Computed values

Crystal, Space group, Functional, E_form [eV/atom]
PuBr₄, "C2/m, monoclinic", r²SCAN+rVV10, -1.55